DFT results

Formula; Symmetry; expt.; Functional; Result
AlLa; No. 63; density = 5.145 g/cm³ (X-ray density); r²SCAN; "volumetric mass density 5.18 g/cc; E_hull (compound itself excluded from the hull) -20 meV atom⁻¹; crystal binding energy relative to isolated atoms 4.23 eV/atom; D(EF) 0.35 per eV per atom"
Ge2SeS; No. 26; -; r²SCAN; "volumetric mass density 4.54 g/cc; E_hull (compound itself excluded from the hull) 46 meV atom⁻¹; crystal binding energy relative to isolated atoms 3.53 eV/atom"
NiCl2; Fd-3m; NiCl2 (hexagonal, R-3m): density = 3.51 g/cm³; r2SCAN+U; volumetric mass density 3.53 g/cc
MnCrF5; C2/c; MnCrF5 (orthorhombic): density = 3.73 g/cm³ (X-ray density); r²SCAN; "volumetric mass density 3.74 g/cc; E_hull (compound itself excluded from the hull) 13 meV atom⁻¹; crystal binding energy relative to isolated atoms 4.59 eV/atom"